With r2SCAN+rVV10, we obtain for La2TeI2 (R-3m) a phonon contribution to the entropy (T = 50 K) of 51.0 J/(mol K), a phonon contribution to the entropy (T = 100 K) of 114.0 J/(mol K), a phonon contribution to the entropy (T = 200 K) of 193.0 J/(mol K), a phonon contribution to the entropy (T = 298 K) of 241.5 J/(mol K), a phonon contribution to the entropy (T = 600 K) of 327.5 J/(mol K) and a phonon contribution to the entropy (T = 1000 K) of 391.0 J/(mol K).
Calculations on Mg4CdS5 (I4/m) with first-order quasi-harmonic phonons in HSE06 (with r2SCAN's k-mesh correction) yield an average linear thermal expansion coefficient at room temperature (HSE06) of 16.5 ×10⁻⁶ K⁻¹, a mean linear thermal expansion coefficient from 300 to 1000 K calculated with HSE06 of 17.5 ×10⁻⁶ K⁻¹, a HSE06 Grüneisen parameter γ at room temperature of 1.86, a HSE06 thermal pressure coefficient at room temperature of 3.87 MPa/K, a HSE06-calculated bulk modulus in the Reuss approximation at room temperature of 75.5 GPa and a constant-pressure heat capacity C$_{p}$ at room temperature (HSE06) of 235 J/(mol K).
With r²SCAN, we obtain for Ag$_{2}$CuGaF$_{6}$ (P2$_{1}$/c) a ΔE$_{hull}$ of 111 meV per atom, an E$_{coh}$ of 3.63 eV/atom, a D(E$_{F}$) of 0.24 per eV per atom, a bare electronic specific heat coefficient γ of 5.6 mJ/(mol K²) and a calculated density of 6.06 g/cm³.
With r²SCAN, we obtain for Ti$_{2}$MnIr$_{2}$ZnAl$_{2}$ (P$\bar{4}$m2) a ΔE$_{hull}$ of 5 meV per atom, an E$_{coh}$ of 5.18 eV/atom, a D(E$_{F}$) of 0.31 per eV per atom, a bare electronic specific heat coefficient γ of 5.92 mJ/(mol K²), a calculated density of 9.83 g/cm³ and an E$_{form}$ (SOC) of -0.742 eV/atom.
Calculations on EuCuIn$_{4}$ (Cmcm) with r2SCAN, quasi-harmonic to first order, at constant pressure, with the electrons' part, if any yield a heat capacity at constant pressure at room temperature (r2SCAN) of 153.6 J/(mol K).
With r2SCAN+U, we obtain for Ca3CoScO6 (R-3c) a C$_{V}$,m at 50 K of 15 J/(mol K), a C$_{V}$,m at 100 K of 74 J/(mol K), a C$_{V}$,m at 200 K of 167 J/(mol K), a C$_{V}$,m at 298 K of 213 J/(mol K), a C$_{V}$,m at 600 K of 256 J/(mol K) and a C$_{V}$,m at 1000 K of 267 J/(mol K).
Calculations on Ag$_{2}$Zn$_{5}$Ga$_{5}$ (C2/m) with r²SCAN yield a ΔE$_{hull}$ of 105 meV per atom, an E$_{coh}$ of 2.19 eV/atom, a D(E$_{F}$) of 0.31 per eV per atom, a bare electronic specific heat coefficient γ of 8.9 mJ/(mol K²) and a calculated density of 7.37 g/cm³.
Calculations on La3OsO7 (Cmcm) with r²SCAN yield a C$_{V}$,m at 50 K of 48 J/(mol K), a C$_{V}$,m at 100 K of 108 J/(mol K), a C$_{V}$,m at 200 K of 188 J/(mol K), a C$_{V}$,m at 298 K of 226 J/(mol K), a C$_{V}$,m at 600 K of 260 J/(mol K) and a C$_{V}$,m at 1000 K of 268 J/(mol K).
Calculations on Ga$_{6}$Al$_{5}$ (C2/m) with r²SCAN yield a ΔE$_{hull}$ of 100 meV per atom, an E$_{coh}$ of 3.08 eV/atom, a D(E$_{F}$) of 0.36 per eV per atom, a bare electronic specific heat coefficient γ of 9.2 mJ/(mol K²) and a calculated density of 4.76 g/cm³.
With r2SCAN+U, we obtain for NiNb2O6 (P321) a phonon contribution to the entropy (T = 50 K) of 6.3 J/(mol K), a phonon contribution to the entropy (T = 100 K) of 31.5 J/(mol K), a phonon contribution to the entropy (T = 200 K) of 97.2 J/(mol K), a phonon contribution to the entropy (T = 298 K) of 157.5 J/(mol K), a phonon contribution to the entropy (T = 600 K) of 290.7 J/(mol K) and a phonon contribution to the entropy (T = 1000 K) of 399.6 J/(mol K).
With r2SCAN+rVV10, we obtain for amorphous Al41B32Si20Zn7 oxide (remark: a learned potential made the glass) a vibrational entropy at 300 K of 1.67 k_B per atom and a zero-point energy of 105 meV per atom.
With r²SCAN, we obtain for Ti$_{3}$B$_{4}$ (Immm) a constant-pressure heat capacity at room temperature of 116.9 J/(mol K), a gravimetric heat capacity (T = 300 K) of 0.627 J/g·K and an electronic contribution to the heat capacity of 1.4 J/(mol K).
Calculations on ScFeRu (Imma) with r²SCAN yield a ΔE$_{hull}$ of 34 meV per atom, an E$_{coh}$ of 5.33 eV/atom, a D(E$_{F}$) of 0.63 per eV per atom, a bare electronic specific heat coefficient γ of 4.47 mJ/(mol K²) and a calculated density of 7.18 g/cm³.
With r²SCAN, we obtain for La$_{6}$YMg (P4/mmm) a ΔE$_{hull}$ of 26 meV per atom, an E$_{coh}$ of 3.69 eV/atom, a D(E$_{F}$) of 1.10 per eV per atom, a bare electronic specific heat coefficient γ of 20.80 mJ/(mol K²) and a calculated density of 5.46 g/cm³.
With r2SCAN+U, we obtain for RbCoTc$_{2}$O$_{8}$ (P$\bar{3}$) a ΔE$_{hull}$ of 64 meV per atom, a D(E$_{F}$) of 0.41 per eV per atom, a bare electronic specific heat coefficient γ of 11.5 mJ/(mol K²) and a calculated density of 3.96 g/cm³.
With r²SCAN, we obtain for Ba$_{3}$MgRh$_{2}$O$_{9}$ (P6$_{3}$/mmc) a ΔE$_{hull}$ of 0.0 meV per atom, an E$_{coh}$ of 5.06 eV/atom, a D(E$_{F}$) of 0.26 per eV per atom, a bare electronic specific heat coefficient γ of 9.0 mJ/(mol K²) and a calculated density of 6.42 g/cm³.